Computed values

1. monoclinic NaBaSbS<sub>3</sub> (P2<sub>1</sub>/c, No. 14), electron transport: HSE06 with spin–orbit coupling thermoelectric power (TEP) at room temperature with doping of 1e+18 per cubic centimetre -548 μV/K, thermoelectric power (TEP) at room temperature with doping of 1e+19 per cubic centimetre -350 μV/K, thermoelectric power (TEP) at room temperature with doping of 1e+20 per cubic centimetre -160 μV/K, thermoelectric power (TEP) at room temperature with doping of 1e+21 per cubic centimetre -42 μV/K
2. SiSe (Cmc21), electrons: HSE06 with spin–orbit coupling thermoelectric power (TEP) at room temperature with doping of 1e+18 per cubic centimetre -435 μV/K, thermoelectric power (TEP) at room temperature with doping of 1e+19 per cubic centimetre -244 μV/K, thermoelectric power (TEP) at room temperature with doping of 1e+20 per cubic centimetre -100 μV/K, thermoelectric power (TEP) at room temperature with doping of 1e+21 per cubic centimetre -27 μV/K
3. ZnPtO3 (R-3), holes: r2SCAN with spin–orbit coupling thermoelectric power (TEP) at room temperature with doping of 1e+18 per cubic centimetre 734 μV/K, thermoelectric power (TEP) at room temperature with doping of 1e+19 per cubic centimetre 536 μV/K, thermoelectric power (TEP) at room temperature with doping of 1e+20 per cubic centimetre 339 μV/K, thermoelectric power (TEP) at room temperature with doping of 1e+21 per cubic centimetre 156 μV/K
4. tetragonal Ba<sub>2</sub>Sr<sub>2</sub>P<sub>2</sub>O (I4/mmm, No. 139), electron transport: HSE06 with spin–orbit coupling thermoelectric power (TEP) at room temperature with doping of 1e+18 per cubic centimetre -355 μV/K, thermoelectric power (TEP) at room temperature with doping of 1e+19 per cubic centimetre -171 μV/K, thermoelectric power (TEP) at room temperature with doping of 1e+20 per cubic centimetre -51 μV/K